Computed values

CrVO3 (space group R-3)
functional: r²SCAN+U
mean local plus induced spin moment per Cr atom: 3 Bohr magnetons
mean local plus induced spin moment per V atom: 2 Bohr magnetons

NiSc2TiO6 (space group R3)
functional: r²SCAN+U
mean local plus induced spin moment per Ni atom: 2 Bohr magnetons

MgTaF6 (space group C2/m)
functional: r²SCAN
mean local plus induced spin moment per Ta atom: 1 Bohr magnetons

Hf3FeAl12 (space group P4/mmm)
functional: r²SCAN
mean local plus induced spin moment per Fe atom: 1.87 Bohr magnetons